First-principles data

- Cd3Zn2STe4 (R3m, No. 160): PET-OMAD-S+D3(BJ) (machine-learned potential) cell volume (hexagonal axes) 858.6 Å³, number of atoms in the cell 30
- FeSc3O6 (R-3): r²SCAN+U volume of the conventional unit cell (hexagonal axes, 60 atoms) 691.8 Å³
- Cs2AgYCl6 (Fm-3m, No. 225): PET-OMat-S (machine-learned potential) unit-cell volume (40 atoms) 1277 Å³, volume per atom 31.91 Å³
- La5IrAs4 (I4/m, No. 87): r²SCAN+rVV10 unit cell volume (20 atoms) 572.8 Å³, volume per atom 28.64 Å³
- CsCl-type NiMn: MEAM (force field) cell volume (2 atoms) 23.36 Å³
- IrPdNi6Si8 (Pm, No. 6): MACE-MPA-0 (machine-learned potential) volume of the unit cell (16 atoms) 204.1 Å³, volume per atom 12.75 Å³
- PbCu2O2 (I41/amd, No. 141): MACE-MPA-0 (machine-learned potential) unit-cell volume (Z = 4) 308.7 Å³
- HfZr2TiN2 (Amm2, No. 38): SevenNet-0 (machine-learned potential) unit-cell volume (12 atoms) 182.8 Å³
- InAl3C3 (P-6m2): DFT-LDA unit cell volume (Z = 1) 92.39 Å³
- W5Si3 (I4/mcm, No. 140): r2SCAN meta-GGA cell volume V (Z = 4) 457.0 Å³
- AgAuInAlTe4 (C2, No. 5): LC-ωPBE volume of the unit cell (16 atoms) 489.0 Å³, volume per atom 30.56 Å³
- LaAg2Pt3 (Cmmm, No. 65): HSEsol unit cell volume 228.3 Å³, number of formula units Z 2